DFT results

compound, space group, system, method, remark, result
Nd10S19, No. 86, "hydrogen at an interstitial site (H_i), in the growth limit that most favours this defect", r²SCAN with HSE06 band edges, further charges may be stable, energy of defect formation with the Fermi level at the gap centre 1.12 eV
BaYS2, No. 160, -, r²SCAN+rVV10, -, plasma frequency 3.66 eV; Fermi-surface rms average of vF 5.00 ×10⁵ m/s; product of electrical resistivity ρ and carrier mean free path λ 19.8 ×10⁻¹⁶ Ω m²; lowest Drude plasma frequency 2.66 eV; Drude plasma energy (maximum over directions) 4.07 eV; resistivity scaling figure of merit ρλ for the best axis 16.7 ×10⁻¹⁶ Ω m²